First-principles data

| formula | symmetry | theory | formation energy per atom [eV atom⁻¹] |
|---|---|---|---|
| BaCu2Sb4 | Fddd | r²SCAN+rVV10 | -0.30 |
| OsTh₂H₃O₂ | Immm, no. 71 | r²SCAN+rVV10 | -1.80 |